DFT results

Calculations on RuCoCuAl in #99 with PBEsol+DMFT yield an electronic heat capacity coefficient γ of 19.028 mJ/(mol K²). Calculations on CoIn in #191 with PBEsol+DMFT yield an electronic heat capacity coefficient γ of 33.74 mJ/(mol K²). With PBEsol+DMFT, we obtain for TaTiCo2 in #47 (3:3 superlattice) an electronic heat capacity coefficient γ of 21.604 mJ/(mol K²). Calculations on TaNbWSi6 in #42 with PBEsol+DMFT yield an electronic heat capacity coefficient γ of 5.643 mJ/(mol K²). Calculations on C15 TiCo2 (under biaxial strain of +1% in the (110) plane) with PBEsol+DMFT yield an electronic heat capacity coefficient γ of 15.360 mJ/(mol K²). With PBEsol+DMFT, we obtain for a slab model of the (100) surface of Fe3Ir (~8 Å slab cut parallel to the {0001} planes of the hexagonal parent structure) an electronic heat capacity coefficient γ of 50.36 mJ/(mol K²). With PBEsol+DMFT, we obtain for Hf2FeIr in Fm-3m an electronic heat capacity coefficient γ of 23.884 mJ/(mol K²). Calculations on a slab model of the (001) surface of MgScNi (around 8 Å in thickness, indices relative to the ordered structure's axes) with PBEsol+DMFT yield an electronic heat capacity coefficient γ of 6.552 mJ/(mol K²). Calculations on B2 RuHf in #221 with PBEsol+DMFT yield an electronic heat capacity coefficient γ of 0.934 mJ/(mol K²). With PBEsol+DMFT, we obtain for SrCaIr2Fe2Ge4 in #21 an electronic heat capacity coefficient γ of 48.70 mJ/(mol K²). With PBEsol+DMFT, we obtain for RhPd3 in Cmmm an electronic heat capacity coefficient γ of 19.576 mJ/(mol K²). With PBEsol+DMFT, we obtain for MgTiGa2 in #123 an electronic heat capacity coefficient γ of 4.352 mJ/(mol K²). Calculations on CoNi2Ga in #123 with PBEsol+DMFT yield an electronic heat capacity coefficient γ of 76.24 mJ/(mol K²). With PBEsol+DMFT, we obtain for HfTiWC2 in #160 an electronic heat capacity coefficient γ of 3.935 mJ/(mol K²). Calculations on Ti3Au5 in #123 (+0.75% shear, axes [001] and [100]) with PBEsol+DMFT yield an electronic heat capacity coefficient γ of 26.304 mJ/(mol K²). With PBEsol+DMFT, we obtain for NiGe in P4/nmm an electronic heat capacity coefficient γ of 1.626 mJ/(mol K²). Calculations on TiCo3 in #166 with PBEsol+DMFT yield an electronic heat capacity coefficient γ of 27.232 mJ/(mol K²). Calculations on RuSe4 in #12 with PBEsol+DMFT yield an electronic heat capacity coefficient γ of 3.035 mJ/(mol K²). Calculations on Hf2PdAu in #225 with PBEsol+DMFT yield an electronic heat capacity coefficient γ of 9.632 mJ/(mol K²). With PBEsol+DMFT, we obtain for TiMnCoGa in #216 (-2.4% biaxial strain parallel to (001), zero out-of-plane strain) an electronic heat capacity coefficient γ of 40.64 mJ/(mol K²). Calculations on Fe2CoNiGe8 in #71 (+1.6% biaxial strain parallel to (010), zero out-of-plane strain) with PBEsol+DMFT yield an electronic heat capacity coefficient γ of 32.39 mJ/(mol K²). Calculations on PtMn4 in I4/m with PBEsol+DMFT (remark: not the ground state) yield an electronic heat capacity coefficient γ of 43.520 mJ/(mol K²). Calculations on NbFe3Ga2 in P-3m1 with PBEsol+DMFT yield an electronic heat capacity coefficient γ of 26.058 mJ/(mol K²). Calculations on NiV in #221 with PBEsol+DMFT yield an electronic heat capacity coefficient γ of 18.384 mJ/(mol K²). Calculations on V4Ru8GaSi3 in #47 with PBEsol+DMFT yield an electronic heat capacity coefficient γ of 34.29 mJ/(mol K²). Calculations on Pt2NiSi3 in #160 with PBEsol+DMFT yield an electronic heat capacity coefficient γ of 6.000 mJ/(mol K²). With PBEsol+DMFT, we obtain for Zr3Ti3Pb2 in P-6m2 an electronic heat capacity coefficient γ of 26.744 mJ/(mol K²). With PBEsol+DMFT, we obtain for Sc2CrCo9 in #123 an electronic heat capacity coefficient γ of 81.01 mJ/(mol K²). With PBEsol+DMFT, we obtain for B27 TiSi an electronic heat capacity coefficient γ of 1.358 mJ/(mol K²). Calculations on HfAgNiCu in #47 with PBEsol+DMFT yield an electronic heat capacity coefficient γ of 5.600 mJ/(mol K²). Calculations on CsRh2As2 (101) in #139 (t_film = 11.5 Å) with PBEsol+DMFT yield an electronic heat capacity coefficient γ of 7.540 mJ/(mol K²). Calculations on Pt2Co3Ni2Al7 in #10 with PBEsol+DMFT yield an electronic heat capacity coefficient γ of 35.66 mJ/(mol K²).